crystal  space group  case  functional  result
CaMg2MoN4  Pmn21  -  HSE06  clamped-ion dielectric permittivity ε(∞) 4.74; RI 2.18; n_max − n_min 0.053; sub-bandgap reflectance 0.137; electronic dipole polarizability 14.8 Å³ per formula unit
orthorhombic Ca4Bi6O13  Amm2  free holes  r²SCAN+SOC  Seebeck coefficient at 300 K and a carrier concentration of 1e+18 cm⁻³ 562 μV/K; Seebeck coefficient at 300 K and a carrier concentration of 1e+19 cm⁻³ 366 μV/K; Seebeck coefficient at 300 K and a carrier concentration of 1e+20 cm⁻³ 190 μV/K; Seebeck coefficient at 300 K and a carrier concentration of 1e+21 cm⁻³ 80 μV/K
orthorhombic Sr2PdPtBi4  Amm2  -  r²SCAN+rVV10  ρλ product along the least favorable axis 57.2 ×10⁻¹⁶ Ω m²
RbCu2VS4  Ama2  V vacancy, in the growth that favours it most  r²SCAN with HSE06 band edges  E_f(q = +2, EF = E_VBM) 0.43 eV; E_f(q = +1, EF = E_VBM) 0.60 eV; E_f(q = 0, EF = E_VBM) 1.20 eV; E_f(q = -1, EF = E_VBM) 2.72 eV; E_f(q = -3, EF = E_VBM) 6.96 eV; E_f(q = -4, EF = E_VBM) 10.05 eV
orthorhombic Ti6TaIr5  Immm  -  r2SCAN  density of states at the Fermi energy including spin-orbit interaction 0.47 per eV per atom; cohesive energy per atom with spin-orbit coupling (SOC) 6.44 eV/atom
monoclinic Ni2Ge3O8  C2/m  -  r²SCAN+U  incompressibility 169 GPa
orthorhombic YAuAgGa  Imm2  -  HSE06  electronic density of states near the Fermi level (within about 0.4 eV) 0.296 states/eV per atom
orthorhombic RbLiCe2S4  Cmcm  -  r²SCAN+rVV10  energy above hull (E_hull) 0.0 meV atom⁻¹; energy of cohesion 5.04 eV/atom; density 3.97 g cm⁻³
CsCl-type NdZn(100) on monoclinic Zn2V2O7(110)  -  -  r²SCAN+rVV10  shortest nearest-neighbor distance across the interface 2.23 Å; interface dipole -1.89 eV
cubic ThN(100) on cubic ScB12(100), lattice match 4  -  -  r²SCAN+rVV10  work of interfacial separation 3.13 J/m2; shortest nearest-neighbor distance across the interface 1.57 Å; Φ(ThN) − Φ(ScB12) -2.29 eV
rhombohedral ordered Ga0.5Al0.5Sb  R3m  free holes  HSE06+SOC  largest ratio of power factor to scattering time at 600 K with a thermopower of at least 100 μV/K in magnitude 15 ×10¹⁰ W/(m K² s); largest ratio of power factor to scattering time at 900 K with a thermopower of at least 100 μV/K in magnitude 31 ×10¹⁰ W/(m K² s)
orthorhombic V2W2CN3  Pmm2  -  PET-OMAD-S (machine-learned potential)  wavenumber of the lowest-lying optical phonon at the Brillouin zone centre (negative if imaginary) 105.2 cm^-1